Computed values

According to r2SCAN+rVV10, CrSeS (P63mc) has a phonon free energy F$_{ph}$(50 K) of 43 meV/atom, a phonon free energy F$_{ph}$(100 K) of 40 meV/atom, a phonon free energy F$_{ph}$(200 K) of 27 meV/atom, a phonon free energy F$_{ph}$(298 K) of 4 meV/atom, a phonon free energy F$_{ph}$(600 K) of -107 meV/atom and a phonon free energy F$_{ph}$(1000 K) of -313 meV/atom.

At the DFT (r2SCAN) level, uklonskovite (NaMg(SO$_{4}$)F·2H$_{2}$O) shows a phonon free energy F$_{ph}$(50 K) of 149 meV/atom, a phonon free energy F$_{ph}$(100 K) of 147 meV/atom, a phonon free energy F$_{ph}$(200 K) of 140 meV/atom, a phonon free energy F$_{ph}$(298 K) of 127 meV/atom, a phonon free energy F$_{ph}$(600 K) of 59 meV/atom and a phonon free energy F$_{ph}$(1000 K) of -77 meV/atom.